First-principles data

DFT (r2SCAN) gives ZrPt (space group P4/nmm) (remark: the magnetic order is undecided) a magnetic moment of 0.26 μB per atom.
r²SCAN+rVV10 gives Al8Sb7N (space group F-43m) a magnetic moment of 0.00 μB per atom.
r²SCAN+SOC gives AuCeGe (space group P6₃mc) a magnetic moment of 0.33 μB per atom.
r²SCAN+U gives NiCaF₄ (space group I4/mcm) a magnetic moment of 0.33 μB per atom.
DFT (r2SCAN) gives CrMg₃N₃ (space group P6₃/mmc) a magnetic moment of 0.00 μB per atom.
r²SCAN+U predicts that NbMnLaSrO₆ (space group Pc) has a magnetic moment of 0.00 μB per atom.
DFT (r2SCAN) gives CuV₂C (space group P6₃/mmc) a magnetic moment of 0.00 μB per atom.
DFT (r2SCAN) gives AlAuFe₈ (space group Pmma) a magnetic moment of 2.09 μB per atom.
DFT (r2SCAN) gives Ti3W4B8 (space group Imm2) a magnetic moment of 0.00 μB per atom.
DFT (r2SCAN) predicts that RuAg₃Br₂F₆ (space group C2/m) has a magnetic moment of 0.00 μB per atom.
r²SCAN+U+rVV10 predicts that Tl₂FeC₂O₆ (space group C2/m) has a magnetic moment of 0.00 μB per atom.
DFT (r2SCAN) predicts that ordered V₃Ga₀.₂₅Al₀.₇₅ (space group Pmmm) has a magnetic moment of 0.00 μB per atom.
DFT (r2SCAN) predicts that Zr₂P₃O₁₂ (space group R-3c) has a magnetic moment of 0.06 μB per atom.
DFT (r2SCAN) predicts that V₂HfN₃ (space group P2/c) has a magnetic moment of 0.00 μB per atom.
DFT (r2SCAN) predicts that Sn₃In₂ZnAu₄ (space group P3m1) has a magnetic moment of 0.00 μB per atom.
r²SCAN+rVV10 gives EuCaAsCl (space group R3m) a magnetic moment of 1.75 μB per atom.
DFT (r2SCAN) predicts that Ga₃In₂Hg₄CsSe₆S₆ (space group P1) has a magnetic moment of 0.00 μB per atom.
DFT (r2SCAN) predicts that CuYbAs₂ (space group P4/nmm) has a magnetic moment of 0.00 μB per atom.
DFT (r2SCAN) gives CoPd2Zn3 (space group P4/mmm) a magnetic moment of 0.00 μB per atom.
DFT (r2SCAN) gives V₅Ti (space group C2/m) a magnetic moment of 0.00 μB per atom.
BEEF-vdW predicts that a 2D slab of Ga₂Mn₂Se₅ (2L, parallel, top-layer Se over bottom-layer Ga) has a magnetic moment of 1.08 μB per atom.
DFT (r2SCAN) gives AlFeV (space group I4mm) a magnetic moment of 0.23 μB per atom.
DFT (r2SCAN) gives Ga₆Co₅ (space group Immm) a magnetic moment of 0.00 μB per atom.
DFT (r2SCAN) predicts that Ce2ON (space group R-3m) has a magnetic moment of 0.00 μB per atom.
r²SCAN+rVV10 predicts that NbRuO₅ (space group P2₁/c) has a magnetic moment of 0.00 μB per atom.
DFT (r2SCAN) predicts that Ir₂CoFe (space group P4mm) has a magnetic moment of 0.00 μB per atom.
DFT (r2SCAN) predicts that Ta₂MgLiHO₄ (space group P-6c2) has a magnetic moment of 0.00 μB per atom.
DFT-PBEsol gives Cr₂Se₃ (space group P-31c) ((0001)-plane biaxial strain: +3%, cell clamped out of plane) a magnetic moment of 1.20 μB per atom.
r²SCAN+U gives NiTi₂O₁₀P₂ (space group P2₁/c) a magnetic moment of 0.13 μB per atom.
DFT (r2SCAN) gives GeN (space group P3m1) a magnetic moment of 0.00 μB per atom.
DFT (r2SCAN) gives SnFe₄MoTi₂ (space group P4/mmm) a magnetic moment of 0.00 μB per atom.
HISS gives MnAgO₂ (space group C2/m) (remark: not the ground state) a magnetic moment of 1.00 μB per atom.